Simulation summary

ivsite (Na3(HSO4)(SO4)), (001) face, terminated by O over Na (out of NaO), O (out of NaO) and SO, from the bulk band edges / HSE06 hybrid DFT / surface EA 0.28 eV
4H-SiC, B-N pair (B(C)–N(C)) / HSE06 hybrid DFT (remark: shallow levels aren't counted) / highest stable charge state 1 e / lowest stable net charge 0 e
Be3P2 [P4_2/nmc, no. 137], at T = 600 K / r2SCAN meta-GGA / cubic force at classical thermal amplitudes (% of harmonic) 29 / percent of heat-carrying phonon scattering due to four-phonon processes 14 / wave-like tunneling share of κ_L in percent 15
CaZnOS [P6_3mc, no. 186], F substituting for S / HSE06 hybrid DFT / (+/−) level relative to the valence band maximum 2.59 eV / (+/−) level's depth below the conduction band minimum 1.45 eV
MnCo2As [Cmcm], (010) surface / r2SCAN meta-GGA / electron work function 3.85 eV
Sc4PdPt3 [P4/mmm, no. 123] / r2SCAN meta-GGA / product of resistivity and electron mean free path along the least favourable axis 9.02 ×10⁻¹⁶ Ω m²
Sn2CrTe2F2 [P-4m2, no. 115], +1.5% (001) biaxial strain / HSE06 hybrid DFT (remark: not the ground state) / maximum site-projected spin moment 3.870 Bohr magnetons
Ni6Zn2CN [P4/mmm, no. 123] / r2SCAN meta-GGA / product of resistivity and electron mean free path along the least favourable axis 19.5 ×10⁻¹⁶ Ω m²
Y4RhIn3 [P4/mmm, no. 123] / r2SCAN meta-GGA / net spin moment 0.00 μB/atom
Tl3PaPu2Se6 [C2/m, no. 12] / r²SCAN+rVV10 / DOS at E_F with SOC 0.67 per eV per atom
Y3Sc2Al3O12 [Ia-3d], on the r2SCAN structure / G0W0@HSE06 / calculated bandgap 7.49 eV; vs experimental value: band gap 6.0 eV (garnet, 298 K)
HgAsP [Cm, no. 8] / HSE06 hybrid DFT / calculated E_g (1L) 0.84 eV
BaCa3Si10O6N12 [P1] / r2SCAN meta-GGA / calculated bandgap 3.63 eV
BaCaGaF7 [P2/c, no. 13] / r2SCAN meta-GGA / Frohlich constant for electrons 4.70 / electron polaron binding energy E_p 207 meV / effective mass of the electron polaron 1.9 m_0 / effective longitudinal optical phonon frequency 41 meV
HfTe3 [P2_1/m, no. 11], Nb substituting for Hf, site fraction 1/8 / r2SCAN meta-GGA (remark: doubtful: it includes the strain energy of another functional's geometry) / substitution energy 1.13 eV
Ta6W5Rh [Immm] / r2SCAN meta-GGA / 11 component of the elastic stiffness tensor in Voigt notation 394 GPa / 12 component of the elastic stiffness tensor in Voigt notation 173 GPa / 13 component of the elastic stiffness tensor in Voigt notation 204 GPa / 22 component of the elastic stiffness tensor in Voigt notation 426 GPa / 23 component of the elastic stiffness tensor in Voigt notation 174 GPa / 33 component of the elastic stiffness tensor in Voigt notation 401 GPa
CuGaF6 [R-3, no. 148] / HSE06 hybrid DFT / calculated bandgap 3.90 eV
CsCuFe2Cl8 [C2/m] / HSE06 hybrid DFT / max. abs. magnetic moment per Fe atom (within atomic spheres) 3.91 Bohr magnetons / max. abs. magnetic moment per Cl atom (within atomic spheres) 0.15 Bohr magnetons
SnGe3C2 [P3m1, no. 156], external pressure of 7.5 GPa / DFT (PBEsol) / lowest zone-centre optic mode frequency (negative when imaginary) 58.48 cm-1
Sr2BiO4 [Pbam] / HSE06 hybrid DFT / calculated band gap including spin-orbit coupling 0.00 eV
NaLaTeS [R-3m] / r²SCAN + spin-orbit coupling / valence-band spin-splitting energy 0.00 meV / VB spin-splitting coefficient α 0.00 eV Å / spin splitting of the conduction band 0.00 meV / spin-splitting parameter α of the conduction band 0.00 eV Å
La4RhAsTe2 [P2/m, no. 10] / r²SCAN+rVV10 / electric field gradient (EFG) V_zz at rhodium nuclei 16.3 ×10²¹ V/m² / (V_xx − V_yy)/V_zz at the Rh site 0.18 / electric field gradient (EFG) V_zz at arsenic nuclei -4.31 ×10²¹ V/m² / (V_xx − V_yy)/V_zz at the As site 0.39 / abs(C_Q) for As 32.4 MHz / highest zero-field quadrupole resonance frequency of the As nuclei 16.6 MHz
melt-quenched amorphous Ta2O5-HfO2 (molar ratio 47.1:52.9) / r²SCAN+rVV10 (remark: a learned potential made the glass) / dens. 7.81 g/cc
Y2Ni9Ga [Cmmm, no. 65] / r2SCAN meta-GGA / energy width of the spin-wave spectrum 248 meV
Ba3Gd2IrO9 [P-3m1, no. 164] / r2SCAN meta-GGA / m_e* 1.00 m_0
melt-quenched amorphous Se50Te38Ge12 / r²SCAN+rVV10 (remark: a learned potential made the glass) / harmonic specific heat at 500 K 0.254 kJ/(kg K) / harmonic specific heat at 600 K 0.255 kJ/(kg K)
Mn3FeGe4 [R3, no. 146], double counting: fixed, bands: pbesol, kelvin: 600 / PBEsol+DMFT at 600 K with a fixed double counting, paramagnetic / calculated paramagnetic-phase band gap from dynamical mean-field theory 0.0 eV / mass enhancement m*/m from DFT+DMFT 3.69 / γ per formula unit (DMFT) 108.3 mJ/(mol K²) / DMFT long-time local moment along one axis in the paramagnetic state, maximum over sites 1.91 Bohr magnetons / largest instantaneous local magnetic moment along one axis from DMFT 2.62 Bohr magnetons
RhNiZnGa [F-43m, no. 216], +2.4% (110) biaxial strain / OFR2 / DOS near E_F (about ±0.2 eV) 0.475 states/eV per atom / mean magnitude of the group velocity on the Fermi surface 4.701 10⁵ m/s / total energy per atom referenced to zero strain 9.363 meV per atom / mean in-plane normal stress in the tension-positive convention 5.566 GPa
CuSe2Br [P2_1/c, no. 14], at T = 300 K / r²SCAN+rVV10 / frequency at 50% cumulative lattice thermal conductivity for 100 nm grains 31 cm-1 / frequency at 90% cumulative lattice thermal conductivity for 100 nm grains 71 cm-1
P21/c La2Si2O7(011) on F-43m AlP(110) / r²SCAN+rVV10 / work of separation 1.20 J m⁻² / shortest nearest-neighbour distance across the interface 1.82 Å / interfacial dipole -3.36 eV
Li2AuSi [F-43m, no. 216], same cell size and shape as Li2AuGe / DFT (PBEsol) / DOS near E_F (about ±0.2 eV) 0.266 states/eV per atom / mean magnitude of the group velocity on the Fermi surface 9.435 10⁵ m/s / polarization-averaged intraband plasma energy 6.720 eV / direction-averaged ρλ 10.76 10⁻¹⁶ Ω m²
TlAlBr4 [P2/c, no. 13] / r²SCAN shifted to the HSE06 gap + spin-orbit coupling / static index of refraction (electronic only) 1.90 / ε_inf 3.60 / optical constant n at 589 nm 1.95 / zero-frequency electronic birefringence Δn(0) 0.037 / optical birefringence at 589 nm 0.042 / constringence 24